Computed values

Q: What does r2SCAN+rVV10 give for BeTe (beryllium telluride) (space group P-3m1, No. 164)?
A: The energy above hull is 108 meV/atom, the cohesive energy is 3.55 eV/atom, the density is 4.81 g/cm³ and the formation energy with spin-orbit coupling is -0.342 eV/atom.
When BeTe (F-43m) is measured, the cohesive energy is 661 kJ/mol, or 3.43 eV per atom (heats of formation) and the density is 5.09 g/cm³.

Task: estimate the r2SCAN+rVV10 result for CsNaMg2P2 (cesium sodium magnesium phosphide) (space group P4mm, No. 99).
Answer: energy above hull 46 meV/atom, cohesive energy 2.85 eV/atom and density 2.76 g/cm³

Q: What does r2SCAN+rVV10 give for Ra6Po5 (space group C2/m, No. 12) (remark: One compound that might be among its lowest competing phases, Ra3Po2 (structure by analogy, space group I-42d, with 40 atoms in its primitive cell), went uncalculated, so the energy above the hull may be too low)?
A: The energy above hull is 52 meV/atom.

Q: What does r2SCAN+rVV10 give for BeGa2Te4 (beryllium gallium telluride) (space group I-4, No. 82)?
A: The energy above hull is 0.0 meV/atom, the cohesive energy is 3.26 eV/atom, the density is 5.52 g/cm³ and the formation energy with spin-orbit coupling is -0.404 eV/atom.

Task: estimate the r2SCAN meta-GGA result for stannite-type CuZn2InS4.
Answer: energy above hull 5 meV/atom, cohesive energy 3.44 eV/atom and density 4.46 g/cm³

Task: estimate the r2SCAN+rVV10 result for Na2PbPuTe4 (sodium lead plutonium telluride) (space group P2/m, No. 10).
Answer: energy above hull 29 meV/atom, cohesive energy 3.37 eV/atom, density 6.42 g/cm³ and formation energy with spin-orbit coupling -0.967 eV/atom

Task: estimate the r2SCAN meta-GGA result for Sr5Mn2N6 (space group C2/c).
Answer: energy above hull 50 meV/atom, cohesive energy 4.25 eV/atom and density 4.75 g/cm³

Task: estimate the r2SCAN meta-GGA result for K3La2NdO6 (potassium lanthanum neodymium oxide) (space group C2/m, No. 12) (remark: 4f levels left out).
Answer: energy above hull 0.0 meV/atom and density 4.80 g/cm³

Q: What does r2SCAN+rVV10 give for Cs2CuCmBr6 (space group Fm-3m, No. 225)?
A: The energy above hull is 29 meV/atom, the cohesive energy is 3.60 eV/atom, the density is 5.31 g/cm³, the net moment is 0.00 μB per formula unit and the formation energy with spin-orbit coupling is -1.717 eV/atom.

Task: estimate the r2SCAN meta-GGA result for LiCaMoO4Cl (space group P21/m, No. 11).
Answer: energy above hull 57 meV/atom, cohesive energy 5.27 eV/atom and density 2.78 g/cm³

Task: estimate the r2SCAN meta-GGA result for monoclinic CuF2 (space group P21/c, No. 14).
Answer: energy above hull 0.0 meV/atom, cohesive energy 3.72 eV/atom and density 4.90 g/cm³
Experimentally, it has a cohesive energy of 3.55 eV per atom (heats of formation) and a density of 4.85 g/cm³.

Task: estimate the r2SCAN meta-GGA result for ordered Mg0.125Cd0.875O (space group P3m1, No. 156).
Answer: energy above hull 89 meV/atom, cohesive energy 3.38 eV/atom and density 6.23 g/cm³

Q: What does r2SCAN meta-GGA give for Na6H5F (space group C2/m, No. 12)?
A: The energy above hull is 4 meV/atom, the cohesive energy is 2.31 eV/atom and the density is 1.67 g/cm³.

Q: What does r2SCAN meta-GGA give for LiZnGaF6 (lithium zinc gallium fluoride) (space group P42nm, No. 102)?
A: The energy above hull is 0.0 meV/atom, the cohesive energy is 4.13 eV/atom and the density is 4.41 g/cm³.

Q: What does r2SCAN+rVV10 give for Rb3AcPu2Te6 (rubidium actinium plutonium telluride) (space group C2/m, No. 12)?
A: The energy above hull is 4 meV/atom, the cohesive energy is 3.95 eV/atom, the density is 6.00 g/cm³ and the formation energy with spin-orbit coupling is -1.531 eV/atom.

Q: What does r2SCAN meta-GGA give for RbBi3O4I2 (space group Amm2, No. 38)?
A: The energy above hull is 41 meV/atom, the cohesive energy is 3.44 eV/atom, the density is 7.15 g/cm³ and the formation energy with spin-orbit coupling is -1.164 eV/atom.